Sc4ZnGa3 [R-3m]
functional: r2SCAN meta-GGA
field gradient Vzz (Zn): 0.05 ×10²¹ V/m²
field gradient's asymmetry (Zn): 0.00
quadrupole coupling size (Zn): 0.146 MHz
highest NQR line (Zn): 0.044 MHz